DFT results

Within r2SCAN meta-GGA, BaSr2Pd (space group Cmcm) is found to have an energy of formation of -0.34 eV/atom.